Computed values

Within PBEsol, harmonic, hexagonal InNiCe [P$\bar{6}$2m] (element: Ni) is found to have a ratio of the lowest phonon gap's upper edge to its lower (1 if there is no gap) by PBEsol of 1.23, a zero-point energy by PBEsol of 22.5 meV per atom, a vibrational entropy at 298 K by PBEsol of 121.5 J/(mol K), a mean frequency of Ni's vibrations by PBEsol of 131 cm⁻¹, a mean force constant of Ni by PBEsol of 65 N/m and a root-mean-square displacement of Ni along one axis at 0 K by PBEsol of 0.0496 Å.
Within DFT-r2SCAN, monoclinic Pt$_3$Pd$_9$Sr [C2/m] is found to have an energy above hull of 57 meV/atom, a cohesive energy of 4.49 eV/atom, a states at Fermi level of 1.16 per eV per atom, an unenhanced Sommerfeld coefficient of 35.6 mJ/(mol K²), a density of 12.42 g/cm³ and a formation energy with spin-orbit coupling of -0.206 eV/atom.